Crystal; Space group; System; Theory; Remark; Result
L21 Ni2HfSn; -; -; r2SCAN; -; "reflectance (450 nm) 43 %; reflectance (550 nm) 45 %; reflectance (633 nm) 42 %; reflectance (650 nm) 42 %"
Ag2Au; Cm; -; r2SCAN; metallic, and in good metals electrons carry most of the heat; "bulk over shear modulus 4.04; longitudinal sound speed 3.45 km/s; transverse sound speed 1.49 km/s; mean sound speed 1.68 km/s; Debye temperature 193 K; minimum lattice thermal conductivity 0.53 W/(m K)"
YS2; P21/c; -; r2SCAN; -; "bulk over shear modulus 1.78; longitudinal sound speed 5.95 km/s; transverse sound speed 3.37 km/s; mean sound speed 3.75 km/s; Debye temperature 410 K; minimum lattice thermal conductivity 0.95 W/(m K)"
Ca2GeO4(010) (Pnma)/ScAl3N4(010) (Cm) [wurtzite (11-20)] stack; -; -; r2SCAN+rVV10; -; "work of separation 1.51 J/m²; shortest distance across 1.79 Å; interface dipole -0.837 eV"
cubic BaSrInNbO6; F-43m, cubic; -; HSE06; -; "calculated least direct gap 5.24 eV; calculated band gap with spin-orbit coupling 5.17 eV"
Co2MnS4; Imma; -; HSE06; -; calculated band gap 0.00 eV
rhombohedral Sr2La2In3; R-3m, rhombohedral; -; r2SCAN; -; "shear modulus 11.6 GPa; Young's modulus 30.9 GPa; Poisson ratio 0.34; density 5.28 g/cm³; hydrostatic bulk modulus 31.2 GPa; universal anisotropy index 2.5"
orthorhombic Mg4Mo3WN8; Imm2, orthorhombic; (001) in-plane biaxial strain of -3%, no out-of-plane cell relaxation; PBEsol; -; "hole mass (harmonic mean over directions) 0.354 m_e; energy relative to the unstrained cell 38.75 meV/atom; mean in-plane stress, positive in tension -22.86 GPa"
tetragonal Ba2ThS6; P4_2/nmc, tetragonal; -; r2SCAN+rVV10; -; bulk modulus 52 GPa
Li2AgSb(110) (F-43m)/InP(110) (F-43m) stack; -; -; r2SCAN+rVV10; -; "work of separation 0.806 J/m²; shortest distance across 2.45 Å; interface dipole -0.473 eV"
tetragonal Zr2GeSiS2; P-4m2, tetragonal; -; r2SCAN; -; bulk modulus 131 GPa
monoclinic Ba4BiPBr2; P2/m, monoclinic; -; r2SCAN+rVV10 shifted to the HSE06 gap; -; "refractive index at long wavelengths 2.49; electronic permittivity 6.19; refractive index at 589 nm 2.78; birefringence at long wavelengths 0.062; birefringence at 589 nm 0.303; onset of direct absorption at 1 per μm 1.32 eV"